First-principles data

Q: What does DFT-LDA give for Si<sub>3</sub>Ge<sub>5</sub> in P-43m?
A: The cell volume is 167.1 Å³ and the number of formula units Z is 1.

Task: estimate the r2SCAN meta-GGA result for SnS in P212121.
Answer: cell volume 426.2 Å³ and number of atoms in the cell 16

Task: estimate the r2SCAN meta-GGA result for Cu<sub>2</sub>ICl in P-4m2.
Answer: unit cell volume 92.56 Å³, number of formula units Z 1 and volume per atom 23.14 Å³

Task: estimate the DFT (PBEsol) result for PtCu<sub>3</sub> in C2/m.
Answer: cell volume V (8 atoms) 99.37 Å³

Q: What does DFT (PBEsol) give for full-Heusler Mn<sub>2</sub>VAl (remark: doubtful)?
A: The unit cell volume is 189.1 Å³, the number of formula units Z is 4 and the volume per atom is 11.82 Å³.

Task: estimate the DFT-LDA result for InAs in P4<sub>2</sub>/mnm.
Answer: volume of the unit cell (8 atoms) 229.8 Å³ and volume per atom 28.72 Å³

Q: What does PET-OMat-S (machine-learned potential) give for Cr<sub>4</sub>Mg in I4/m?
A: The unit cell volume is 126.8 Å³ and the number of formula units Z is 2.

Q: What does DFT (PBEsol) give for ordered Ga<sub>0.125</sub>Al<sub>0.875</sub>N in Pm?
A: The cell volume V is 169.2 Å³, the number of atoms in the cell is 16 and the volume per atom is 10.57 Å³.

Q: What does r2SCAN meta-GGA give for LaGeBO5 in P31?
A: The volume of the conventional unit cell (Z = 3) is 292.6 Å³ and the volume per atom is 12.19 Å³.

Q: What does EAM (force field) give for Pt<sub>7</sub>Mg in Fm-3m?
A: The volume of the conventional unit cell is 488.3 Å³ and the number of atoms in the cell is 32.

Q: What does r2SCAN meta-GGA give for BaAg<sub>3</sub>Ga<sub>2</sub> in P6/mmm?
A: The cell volume V is 132.5 Å³, the number of formula units Z is 1 and the volume per atom is 22.08 Å³.

Q: What does DFT (PBEsol) give for Ag<sub>2</sub>H<sub>6</sub>N<sub>2</sub>IBr in Pm?
A: The unit cell volume is 178.2 Å³ and the number of atoms in the cell is 12.

Task: estimate the DFT (PBEsol) result for Ca2AgC in Cmcm.
Answer: unit cell volume (16 atoms) 335.7 Å³ and volume per atom 20.98 Å³

Task: estimate the CHGNet 0.3.0 (machine-learned potential) result for Na2NiF6 in Fm-3m.
Answer: unit-cell volume 444.1 Å³ and number of formula units Z 4

Q: What does SevenNet-0+D3(BJ) (machine-learned potential) give for Kr in P63/mmc?
A: The unit-cell volume is 103.8 Å³ and the number of atoms in the cell is 2.

Q: What does r2SCAN meta-GGA give for Cd<sub>2</sub>HgSnS<sub>4</sub> in Pmm2?
A: The unit cell volume (8 atoms) is 220.0 Å³ and the volume per atom is 27.50 Å³.

Task: estimate the LDA+U result for Pb2ZrTiO6 in P4mm (remark: doubtful: it relaxed to a cell whose proportions differ from the given one's by over 8%).
Answer: cell volume 131.0 Å³ and number of atoms in the cell 10

Task: estimate the PET-MAD-S 1.6 (machine-learned potential) result for NbSiC2 in R3m.
Answer: volume of the unit cell (hexagonal axes) 146.3 Å³ and number of atoms in the cell 12

Task: estimate the HSE06 hybrid DFT result for BTaO<sub>4</sub> in F-43m.
Answer: unit cell volume 435.8 Å³ and number of formula units Z 4

Q: What does PBE+D3(BJ) give for La2Cl3I3 in Amm2?
A: The unit-cell volume is 502.8 Å³, the number of formula units Z is 2 and the volume per atom is 31.43 Å³.

Task: estimate the MACE-MPA-0+D3(BJ) (machine-learned potential) result for CaPbGa<sub>2</sub>O<sub>5</sub> in Cm.
Answer: cell volume (36 atoms) 473.6 Å³

Task: estimate the r2SCAN+rVV10 result for PbHgZn<sub>2</sub>S<sub>4</sub> in R3m.
Answer: unit cell volume (hexagonal axes, 24 atoms) 575.0 Å³

Task: estimate the r2SCAN meta-GGA result for CaOsSi in P4/nmm.
Answer: unit cell volume (6 atoms) 121.4 Å³ and volume per atom 20.23 Å³

Task: estimate the DFT (PBE) result for Hf2TiN3 in Immm.
Answer: unit cell volume (12 atoms) 133.0 Å³ and volume per atom 11.08 Å³